Simulation summary

r2SCAN with hybrid band edges predicts that an a-Ge₀.₆Al₀.₄O₁.₈/GaN gate stack (remark: a learned potential made the glass) has a valence band offset (hole barrier) of 2.061 eV.

r2SCAN with HSE06 band edges predicts that a crystalline Mo₃NbN₄ electrode on a-HfO₂, with 2 interfacial O atoms per nm² (remark: a learned potential made the glass; doubtful) has a Schottky barrier height for holes of 3.66 eV.

r2SCAN with hybrid band edges gives an a-Si₀.₇Ti₀.₃O₂/4H-SiC gate stack (remark: a learned potential made the glass) a valence band offset (hole barrier) of 2.996 eV.

r2SCAN with HSE06 band edges predicts that a W₂B contact to β-Ga₂O₃(100) (remark: this method failed its lab check) has a Schottky barrier height for holes of 3.86 eV.

r2SCAN with HSE06 band edges gives a Ti₃Ta electrode on a-ZrO₂ (remark: a learned potential made the glass; doubtful) a Schottky barrier height for holes of 4.14 eV.

r2SCAN with HSE06 band edges gives a crystalline RuV electrode on a-ZrO₂, with 4.5 interfacial O atoms per nm² (remark: a learned potential made the glass; doubtful) a Schottky barrier height for holes of 3.545 eV.

r2SCAN with HSE06 band edges predicts that a Cd₃Tl electrode on a-ZrO₂ (remark: a learned potential made the glass; doubtful) has a Schottky barrier height for holes of 4.005 eV.

r2SCAN with HSE06 band edges gives crystalline NbTaC2 on amorphous HfO2 with 2 O/nm² between them (remark: a learned potential made the glass; doubtful) a Schottky barrier height for holes of 3.074 eV.

r2SCAN with hybrid band edges predicts that amorphous Si0.8B0.2O1.9 on 4H-SiC (remark: a learned potential made the glass) has a valence band offset (hole barrier) of 3.573 eV.

r2SCAN with HSE06 band edges gives a crystalline TiVN₂ electrode on a-Al₂O₃, with 4.5 interfacial O atoms per nm² (remark: a learned potential made the glass; doubtful) a Schottky barrier height for holes of 2.889 eV.

r2SCAN with hybrid band edges predicts that an a-Ti₀.₉Ta₀.₁O₂.₀₅/1L-MoSe₂ gate stack (remark: a learned potential made the glass; this method failed its lab check) has a valence band offset (hole barrier) of 2.803 eV.

r2SCAN with HSE06 band edges gives a crystalline Ag₃Nb electrode on a-HfO₂, with 4.5 interfacial O atoms per nm² (remark: a learned potential made the glass; doubtful) a Schottky barrier height for holes of 3.418 eV.